{"formula": "orthorhombic Co10FeNi", "sg": "Pmm2, no. 25", "xc": "BEEF-vdW", "remark": "another spin order may be lower", "magnetic moment [μB per formula unit]": 18.88}
{"formula": "Cs2Ni2CoS4", "sg": "Fmmm", "xc": "PBEsol", "remark": "another spin order may be lower", "magnetic moment per formula unit [μB]": 1.00}
{"formula": "TcClF3", "sg": "P63/m", "xc": "r2SCAN+rVV10", "total magnetic moment per formula unit [μB]": 0.00}
{"formula": "tetragonal GeHfNbO16YZr4", "sg": "P-42m, no. 111", "xc": "r2SCAN", "magnetic moment per formula unit [μB]": 0.00}
{"formula": "monoclinic AgO8RuS2", "sg": "C2/m, no. 12", "xc": "r2SCAN", "total spin moment per formula unit [μB]": 0.00}
{"formula": "trigonal Be2HO4V", "sg": "P-3m1, no. 164", "xc": "r2SCAN+rVV10", "magnetic moment [μB per formula unit]": 0.00}
{"formula": "tetragonal Pa2S3Y", "sg": "I4/mmm, no. 139", "xc": "r2SCAN", "net moment per formula unit [μB]": 0.59}
{"formula": "rhombohedral MgO3Pb", "sg": "R-3, no. 148", "xc": "HSE06", "magnetic moment per formula unit [μB]": 0.00}
{"formula": "VTiS3Se", "sg": "P3m1", "xc": "SCAN+rVV10", "remark": "another spin order may be lower", "total magnetic moment [μB per formula unit]": 1.00}
{"formula": "cubic Co2ScSn", "sg": "Pm-3m, no. 221", "xc": "PBEsol", "remark": "another spin order may be lower", "magnetic moment [μB per formula unit]": 1.19}
{"formula": "NiAs-type MgSe", "sg": "P63/mmc", "xc": "HSE06", "total magnetic moment [μB/formula unit]": 0.00}
{"formula": "orthorhombic Hf3IrMn3Ti", "sg": "Pmmm, no. 47", "xc": "PBEsol", "remark": "another spin order may be lower", "total magnetic moment per formula unit [μB]": 1.18}
{"formula": "cubic UN (uranium nitride)", "sg": "Fm-3m, no. 225", "xc": "r2SCAN", "total magnetic moment per formula unit [μB]": 1.59}
{"formula": "AlN", "sg": "Pbam", "xc": "r2SCAN", "net magnetic moment [μB/formula unit]": 0.00}
{"formula": "hexagonal WP (tungsten phosphide)", "sg": "P63/mmc, no. 194", "xc": "r2SCAN", "total magnetic moment per formula unit [μB]": 0.00}
{"formula": "cubic Fe3MnTe4", "sg": "P-43m, no. 215", "xc": "N12", "remark": "not the ground state", "total magnetic moment [μB per formula unit]": 5.78}
{"formula": "tetragonal Ag2SnTe4Zn", "sg": "I-42m, no. 121", "xc": "r2SCAN+rVV10", "total magnetic moment per formula unit [μB]": 0.00}
{"formula": "tetragonal CaGeTe2", "sg": "P4/mmm, no. 123", "xc": "r2SCAN+rVV10", "net magnetic moment [μB/formula unit]": 0.00}
{"formula": "L12 MnNi3", "sg": "Pm-3m, no. 221", "xc": "r2SCAN", "net moment per formula unit [μB]": 5.57}
{"formula": "tetragonal Cs2In7Sb", "sg": "P4mm, no. 99", "xc": "r2SCAN+rVV10", "total spin moment [μB per formula unit]": 0.00}
{"formula": "trigonal BaO8Zn7", "sg": "P3m1, no. 156", "xc": "HSE06", "net moment [μB/formula unit]": 0.00}
{"formula": "CoFe", "sg": "Pm-3m", "xc": "LDA", "magnetic moment [μB per formula unit]": 4.30}
{"formula": "FeTiO3", "sg": "P1", "xc": "r2SCAN+U", "net moment [μB/formula unit]": 0.00}
{"formula": "YbPd5Ga2", "sg": "I4/mmm", "xc": "r2SCAN", "magnetic moment [μB per formula unit]": 0.00}